DFT results

Within r²SCAN+U, the (100) surface of Mn5O8 (C2/m) (ending in Mn over 4 O) is found to have an outward relaxation of surface Mn atoms relative to the slab center of -0.51 Å. Within DFT (r2SCAN), the (100) facet of Al (terminated by Al over Al) is found to have an outward relaxation of surface Al atoms relative to the slab center of -0.07 Å.